crystal	symmetry	experiment	functional	remark	formation energy [eV per atom]
columbite CoNb2O6	-	-	r2SCAN+U	-	-2.66
olivine MgFeSiO4	-	-	r2SCAN+U	-	-2.68
Ti4Ru2NiAl9	P4mm	-	LDA	doubtful: it includes the strain energy of another functional's geometry	-0.44
hexagonal LaHgPb	P63mc, No. 186	-	r2SCAN	-	-0.57
rhombohedral MgLa2SiSe6	R-3, No. 148	-	LDA	-	-1.27
monoclinic TiRuO4	P21/c, No. 14	-	r2SCAN	-	-2.25
olivine-type BeAl2O4	-	formation enthalpy = -2301.2 kJ/mol (orthorhombic, 298 K)	r2SCAN0	-	-3.31
hexagonal WN	P-6m2, No. 187	formation enthalpy = -24.5 kJ/mol (δ, WC-type, 298 K)	r2SCAN	-	-0.15
rhombohedral Sc2Zr5O13	R3, No. 146	-	r2SCAN	-	-3.73
orthorhombic MgNiSi2	Cmcm, No. 63	-	r2SCAN	-	-0.30
hexagonal LaAu2In	P63/mmc, No. 194	-	r2SCAN	-	-0.77
monoclinic MnPdAu	Cm, No. 8	-	r2SCAN	-	-0.39
MgRu2S3	I4/mmm	-	r2SCAN	-	-0.69
Ca3Mg2Ni7	R-3m	-	r2SCAN	-	-0.07
monoclinic La2MnIr2	C2/m, No. 12	-	HSE06	doubtful: it includes the strain energy of another functional's geometry	-0.63
Rb2PbNb2O7	Imm2	-	r2SCAN	-	-2.48
hexagonal PrZnSn	P63/mmc, No. 194	-	r2SCAN	-	-0.74
tetragonal RaPa2S5	I4/mcm, No. 140	-	r2SCAN+rVV10	-	-2.10
triclinic ZnCm2Po2O6(SO4)2	P-1, No. 2	-	r2SCAN	-	-1.98
orthorhombic TlBi2GaO6	Pcc2, No. 27	-	r2SCAN	-	-1.32
BaMg2CoH8	P-3m1	-	r2SCAN	-	-0.40
SnGeO4	P-421m	-	PBEsol	-	-1.71
rhombohedral ZnSc4As4S	R3m, No. 160	-	PET-OMat-S (machine-learned potential)	-	-0.83
monoclinic Nb2O5	C2, No. 5	Nb2O5 (phase not stated): formation enthalpy = -463.2 kcal/mol, or -2.869 eV/atom (298 K)	r2SCAN	-	-2.88
Tl2CdFeCl6	P4mm	-	r2SCAN+U+rVV10	-	-1.23
tetragonal Ni5Cu	P4/mmm, No. 123	-	r2SCAN	-	0.02
half-Heusler HfPdSn	-	-	PBE	-	-0.70
tetragonal SnSi4C5	I-4m2, No. 119	-	PBEsol	-	0.00
orthorhombic Rb2KU2O7	Cmcm, No. 63	-	r2SCAN+U	-	-2.94
cubic NiTiF6	Fm-3m, No. 225	-	r2SCAN+U	-	-3.14
Ni3Ge4	C2/m	-	r2SCAN	-	-0.19
NbO2	P2/c	NbO2 (I41/a): formation enthalpy = -812 kJ/mol, or -2.81 eV/atom (298 K)	r2SCAN	-	-2.71